Simulation summary

the Mo2N(100)/cubic ZnS(110) interface was studied in r²SCAN+rVV10 with HSE06 band edges (remark: this method failed a lab check: a barrier's change between two metals on one substrate), where its electron Schottky barrier equals 1.16 eV and its hole Schottky barrier equals 2.24 eV.
Gd on 3C-SiC(001) was studied in r²SCAN with HSE06 band edges (remark: this method failed its lab check; 4f levels left out), where its electron Schottky barrier equals 0.49 eV and its hole Schottky barrier equals 1.73 eV.
Within r²SCAN+rVV10 with HSE06 band edges, CuZn(110)/BeO(10−10) is found to have an electron Schottky barrier of 5.07 eV.
Within r²SCAN with HSE06 band edges, the Be4B/Si(001) interface (remark: this method failed its lab check) is found to have an electron Schottky barrier of 0.57 eV and a hole Schottky barrier of 0.55 eV.
the TaO2(100)/FeP2(001) interface was studied in r²SCAN+rVV10 with HSE06 band edges (remark: this method failed a lab check: a barrier's change between two metals on one substrate), where its electron Schottky barrier equals 1.03 eV and its hole Schottky barrier equals 0.58 eV.
Within r²SCAN+rVV10 with HSE06 band edges, the SmRh(110)/RbDyO2(10-14) interface (remark: this method failed a lab check: a barrier's change between two metals on one substrate; 4f levels left out) is found to have an electron Schottky barrier of 1.17 eV and a hole Schottky barrier of 3.87 eV.
Within r²SCAN with HSE06 band edges, the TiRh3/AlP(110) interface (remark: this method failed its lab check) is found to have an electron Schottky barrier of 0.79 eV and a hole Schottky barrier of 1.46 eV.
V on BAs(110) was studied in r²SCAN with HSE06 band edges (remark: this method failed a lab check: a barrier's change between two contacts on one III–V crystal; this method failed a lab check: a barrier's change between two nitrides or other such compounds on Si or Ge), where its electron Schottky barrier equals 1.08 eV and its hole Schottky barrier equals 0.68 eV.
Within r²SCAN+rVV10 with HSE06 band edges, Pd(111)/CaF2(110) is found to have an electron Schottky barrier of 5.21 eV.
the V2AlC(0001)/Mg2GeO4(111) interface was studied in r²SCAN+rVV10 with HSE06 band edges (remark: this method failed a lab check: a barrier's change between two metals on one substrate), where its electron Schottky barrier equals 1.54 eV and its hole Schottky barrier equals 3.71 eV.
Within r²SCAN with HSE06 band edges, the Os/In2AsP(110) interface (remark: this method failed a lab check: a barrier's change between two contacts on one III–V crystal; this method failed a lab check: a barrier's change between two nitrides or other such compounds on Si or Ge) is found to have an electron Schottky barrier of -0.457 eV and a hole Schottky barrier of 1.21 eV.
Within r²SCAN+rVV10 with HSE06 band edges, Bi(0001)/LaInO3(001) is found to have an electron Schottky barrier of 2.02 eV.
Within r²SCAN with HSE06 band edges, the TiB2/GaN(0001) interface (remark: this method failed its lab check) is found to have an electron Schottky barrier of -0.87 eV and a hole Schottky barrier of 4.02 eV.
the Ni3Sn4/Cd2SeTe(001) interface was studied in r²SCAN with HSE06 band edges (remark: this method failed its lab check), where its electron Schottky barrier equals 0.18 eV and its hole Schottky barrier equals 0.92 eV.
Within r²SCAN+rVV10 with HSE06 band edges, Fm-3m La(111) on Fm-3m BaS(100) (remark: this method failed a lab check: a barrier's change between two metals on one substrate) is found to have an electron Schottky barrier of 0.222 eV and a hole Schottky barrier of 2.84 eV.
Within r²SCAN+rVV10 with HSE06 band edges, Rh(111) on LiGaO2(010) (β-NaFeO2 structure) is found to have an electron Schottky barrier of 1.90 eV.
the Ag(110)–ZrS3 monolayer interface was studied in r²SCAN+rVV10 with HSE06 band edges (remark: this method failed a lab check: a barrier's change between two contacts, against spectra), where its electron Schottky barrier equals 0.0172 eV and its hole Schottky barrier equals 2.01 eV.
Within r²SCAN+rVV10 with HSE06 band edges, Cu(001) on Sn-ended CaSnO3(010) (orthorhombic perovskite structure) is found to have an electron Schottky barrier of 1.30 eV.
the CoSi/Si(110) interface, with interfacial Hf was studied in r²SCAN with HSE06 band edges (remark: this method failed its lab check), where its electron Schottky barrier equals 0.41 eV and its hole Schottky barrier equals 0.71 eV.
Within r²SCAN+rVV10 with HSE06 band edges, the body-centered cubic W(100)/AlSb(100) interface, coincidence cell 2 (remark: this method failed a lab check: a barrier's change between two metals on one substrate) is found to have an electron Schottky barrier of 0.511 eV and a hole Schottky barrier of 1.04 eV.
Within r²SCAN with HSE06 band edges, the Yb3Ge5/InGaP2(001) interface (remark: this method failed a lab check: a barrier's change between two contacts on one III–V crystal; this method failed a lab check: a barrier's change between two nitrides or other such compounds on Si or Ge) is found to have an electron Schottky barrier of 0.268 eV and a hole Schottky barrier of 1.47 eV.
Within r²SCAN+rVV10 with HSE06 band edges, the V(110)–arsenene monolayer interface (remark: the sheet didn't stay whole; this method failed a lab check: a barrier's change between two contacts, against spectra) is found to have an electron Schottky barrier of 0.829 eV and a hole Schottky barrier of 1.28 eV.
Within r²SCAN+rVV10 with HSE06 band edges, the AuSn(0001)/Ag3PS4(010) interface (remark: this method failed a lab check: a barrier's change between two metals on one substrate) is found to have an electron Schottky barrier of 1.29 eV and a hole Schottky barrier of 1.00 eV.
Within r²SCAN+rVV10 with HSE06 band edges, the AuZn(100)/Sc2Si2O7(010) interface (remark: this method failed a lab check: a barrier's change between two metals on one substrate) is found to have an electron Schottky barrier of 1.71 eV and a hole Schottky barrier of 4.68 eV.